First-principles data

At the PBEsol level, tetragonal W2Ta (space group No. 139) (constrained to the W2Mo lattice) shows a mean distance to the nearest neighbour of 2.709 Å and a mean distance from the Ta site to its 8 nearest neighbours of 2.742 Å.
According to r2SCAN, zincblende BP has a density of 2.97 g/cm³, an energy above competing phases of -294 meV/atom and a cohesive energy of 5.27 eV/atom. In experiments on BP (F-43m), the density is 2.9 g/cm³ (sphalerite, low-temperature form) and the cohesive energy is 984 kJ/mol (heats of formation).